When HfMnFeAl [F-43m] is calculated with r²SCAN, the N(EF) including spin-orbit coupling is 0.31 per eV per atom and the E_coh with spin-orbit coupling is 4.59 eV/atom.
When Au2Ga3In [No. 115] is calculated with r²SCAN, the N(EF) including spin-orbit coupling is 0.30 per eV per atom.
We ran r²SCAN on Au4BaSr5 [No. 12] and found that its N(EF) including spin-orbit coupling is 0.63 per eV per atom.
We ran r²SCAN on AuCu3Pd2 [No. 123] and found that its N(EF) including spin-orbit coupling is 0.25 per eV per atom.
When PaPu2Se6Tl3 [No. 12] is calculated with r2SCAN+rVV10, the N(EF) including spin-orbit coupling is 0.67 per eV per atom.
We ran r2SCAN+rVV10 on La4Se3Sn [No. 139] and found that its N(EF) including spin-orbit coupling is 0.41 per eV per atom.
When Au3Bi4PdSr2 [No. 115] is calculated with r2SCAN+rVV10, the N(EF) including spin-orbit coupling is 0.27 per eV per atom.
When La3P2Te [No. 71] is calculated with r2SCAN+rVV10, the N(EF) including spin-orbit coupling is 0.32 per eV per atom.
When Ca2P3Pt7V [No. 119] is calculated with r²SCAN, the N(EF) including spin-orbit coupling is 0.40 per eV per atom and the E_coh with spin-orbit coupling is 5.14 eV/atom.
When Ir2Te3 [No. 167] is calculated with r²SCAN, the N(EF) including spin-orbit coupling is 0.08 per eV per atom.
We ran r2SCAN+rVV10 on Ba6Te3SI2 [C2/m] and found that its N(EF) including spin-orbit coupling is 0.36 per eV per atom.
We ran r²SCAN on La2MgPd4Sn3 [No. 115] and found that its N(EF) including spin-orbit coupling is 0.51 per eV per atom.